Task: estimate the r2SCAN result for intermetallic Li<sub>3</sub>Pb [Fm-3m].
Answer: interband ε2 (3 eV) 25 and interband ε2 (5 eV) 4.4

Task: estimate the r2SCAN result for HfZrPt<sub>2</sub>Cu<sub>2</sub>In<sub>2</sub> [P-4m2].
Answer: interband ε2 (0.5 eV) 0.42, interband ε2 (0.75 eV) 0.49, interband ε2 (1 eV) 16, interband ε2 (1.25 eV) 43, interband ε2 (1.5 eV) 34 and interband ε2 (2 eV) 15

Q: What does r2SCAN+rVV10 give for La<sub>4</sub>GaAsSe<sub>2</sub> [P2/m]?
A: The interband ε2 (0.5 eV) is 31, the interband ε2 (0.75 eV) is 27, the interband ε2 (1 eV) is 20, the interband ε2 (1.25 eV) is 13, the interband ε2 (1.5 eV) is 9.6 and the interband ε2 (2 eV) is 5.7.

Task: estimate the r2SCAN result for Y4Cu2Ga5 [P2/m].
Answer: interband ε2 (3 eV) 13 and interband ε2 (5 eV) 6.7

Task: estimate the r2SCAN result for scandium oxide (Sc<sub>4</sub>O) [Pm-3m].
Answer: interband ε2 (3 eV) 7.9 and interband ε2 (5 eV) 4.3

Task: estimate the r2SCAN result for intermetallic Ta<sub>3</sub>RhIr<sub>2</sub> [P4/mmm].
Answer: interband ε2 (3 eV) 24 and interband ε2 (5 eV) 14

Task: estimate the r2SCAN result for intermetallic La<sub>2</sub>RuAg [P4/mmm].
Answer: interband ε2 (0.5 eV) 52, interband ε2 (0.75 eV) 31, interband ε2 (1 eV) 29, interband ε2 (1.25 eV) 27, interband ε2 (1.5 eV) 20 and interband ε2 (2 eV) 21

Task: estimate the r2SCAN result for intermetallic IrPd<sub>2</sub>Al<sub>4</sub> [Cmmm].
Answer: interband ε2 (3 eV) 7.3 and interband ε2 (5 eV) 7.3

Q: What does r2SCAN give for intermetallic Ba<sub>2</sub>Mg<sub>4</sub>ZnIn<sub>3</sub> [P-4m2]?
A: The interband ε2 (0.5 eV) is 57, the interband ε2 (0.75 eV) is 37, the interband ε2 (1 eV) is 31, the interband ε2 (1.25 eV) is 19, the interband ε2 (1.5 eV) is 12 and the interband ε2 (2 eV) is 13.

Q: What does r2SCAN give for intermetallic Sc<sub>2</sub>PdSn [P2<sub>1</sub>/m]?
A: The interband ε2 (3 eV) is 10 and the interband ε2 (5 eV) is 9.8.

Task: estimate the r2SCAN result for intermetallic Ca<sub>6</sub>Mg<sub>2</sub>Ir [Fm-3m].
Answer: interband ε2 (0.5 eV) 84, interband ε2 (0.75 eV) 56, interband ε2 (1 eV) 23, interband ε2 (1.25 eV) 15, interband ε2 (1.5 eV) 9.1 and interband ε2 (2 eV) 5.2

Task: estimate the r2SCAN result for intermetallic MgTiIrIn [P4mm].
Answer: interband ε2 (0.5 eV) 25, interband ε2 (0.75 eV) 37, interband ε2 (1 eV) 46, interband ε2 (1.25 eV) 40, interband ε2 (1.5 eV) 38 and interband ε2 (2 eV) 21

Task: estimate the r2SCAN result for barium gold antimonide (BaAu<sub>6</sub>Sb<sub>2</sub>) [P4/mmm].
Answer: interband ε2 (3 eV) 12 and interband ε2 (5 eV) 4.9

Q: What does r2SCAN give for intermetallic Ag<sub>2</sub>Au<sub>2</sub>Sn [P4/mbm]?
A: The interband ε2 (0.5 eV) is 108, the interband ε2 (0.75 eV) is 86, the interband ε2 (1 eV) is 71, the interband ε2 (1.25 eV) is 34, the interband ε2 (1.5 eV) is 20 and the interband ε2 (2 eV) is 12.

Q: What does r2SCAN give for intermetallic Zr<sub>3</sub>Pd<sub>2</sub>CuZn<sub>3</sub> [P-62m]?
A: The interband ε2 (3 eV) is 11 and the interband ε2 (5 eV) is 9.4.

Q: What does r2SCAN give for niobium rhodium boride (NbRhB<sub>3</sub>) [Cmcm]?
A: The interband ε2 (0.5 eV) is 51, the interband ε2 (0.75 eV) is 42, the interband ε2 (1 eV) is 35, the interband ε2 (1.25 eV) is 32, the interband ε2 (1.5 eV) is 28 and the interband ε2 (2 eV) is 25.

Task: estimate the r2SCAN result for intermetallic ScIr<sub>2</sub>Zn [P4/mmm].
Answer: interband ε2 (0.5 eV) 20, interband ε2 (0.75 eV) 9.7, interband ε2 (1 eV) 9.4, interband ε2 (1.25 eV) 12, interband ε2 (1.5 eV) 14 and interband ε2 (2 eV) 24

Q: What does r2SCAN give for intermetallic Y<sub>2</sub>RhPd [P4/mmm]?
A: The interband ε2 (3 eV) is 7.8 and the interband ε2 (5 eV) is 9.0.

Q: What does r2SCAN give for Y4SnCSb [Cmcm]?
A: The interband ε2 (0.5 eV) is 24, the interband ε2 (0.75 eV) is 23, the interband ε2 (1 eV) is 15, the interband ε2 (1.25 eV) is 11, the interband ε2 (1.5 eV) is 9.3 and the interband ε2 (2 eV) is 12.

Q: What does r2SCAN give for intermetallic VIr [Cmmm]?
A: The interband ε2 (3 eV) is 34 and the interband ε2 (5 eV) is 12.

Q: What does r2SCAN+rVV10 give for ZnSbN [Cm]?
A: The interband ε2 (3 eV) is 6.0 and the interband ε2 (5 eV) is 9.2.

Q: What does r2SCAN give for intermetallic Sr<sub>4</sub>PdPt<sub>3</sub> [Pmm2]?
A: The interband ε2 (0.5 eV) is 33, the interband ε2 (0.75 eV) is 24, the interband ε2 (1 eV) is 20, the interband ε2 (1.25 eV) is 20, the interband ε2 (1.5 eV) is 17 and the interband ε2 (2 eV) is 12.

Q: What does r2SCAN give for Mo3Pt2N [P4132]?
A: The interband ε2 (3 eV) is 24 and the interband ε2 (5 eV) is 11.

Task: estimate the r2SCAN result for calcium nickel ruthenium boride (Ca<sub>3</sub>Ni<sub>6</sub>RuB<sub>2</sub>) [R-3m].
Answer: interband ε2 (3 eV) 9.9 and interband ε2 (5 eV) 7.2

Q: What does r2SCAN+rVV10 give for NiPdNbTe3 [P21/m]?
A: The interband ε2 (0.5 eV) is 23, the interband ε2 (0.75 eV) is 14, the interband ε2 (1 eV) is 15, the interband ε2 (1.25 eV) is 13, the interband ε2 (1.5 eV) is 12 and the interband ε2 (2 eV) is 14.

Task: estimate the r2SCAN result for intermetallic In<sub>6</sub>Ga<sub>5</sub>Sn [C2/m].
Answer: interband ε2 (0.5 eV) 163, interband ε2 (0.75 eV) 80, interband ε2 (1 eV) 56, interband ε2 (1.25 eV) 49, interband ε2 (1.5 eV) 42 and interband ε2 (2 eV) 25

Task: estimate the r2SCAN result for BaRh4B [P6/mmm].
Answer: interband ε2 (3 eV) 13 and interband ε2 (5 eV) 6.7

Task: estimate the r2SCAN result for intermetallic BaAgZnIn<sub>2</sub> [Imm2].
Answer: interband ε2 (3 eV) 9.0 and interband ε2 (5 eV) 5.1

Task: estimate the r2SCAN result for intermetallic Ca<sub>7</sub>Mg<sub>3</sub> [C2/m].
Answer: interband ε2 (0.5 eV) 83, interband ε2 (0.75 eV) 39, interband ε2 (1 eV) 23, interband ε2 (1.25 eV) 12, interband ε2 (1.5 eV) 8.1 and interband ε2 (2 eV) 4.9

Task: estimate the r2SCAN result for Fe2Co [Cmcm].
Answer: interband ε2 (0.5 eV) 25, interband ε2 (0.75 eV) 24, interband ε2 (1 eV) 22, interband ε2 (1.25 eV) 21, interband ε2 (1.5 eV) 19 and interband ε2 (2 eV) 18

Task: estimate the r2SCAN result for barium platinum germanide (BaPt<sub>2</sub>Ge) [Pmmn].
Answer: interband ε2 (3 eV) 7.8 and interband ε2 (5 eV) 6.2

Q: What does r2SCAN give for intermetallic Cs<sub>2</sub>PtHg [P-3m1]?
A: The interband ε2 (3 eV) is 3.4 and the interband ε2 (5 eV) is 3.5.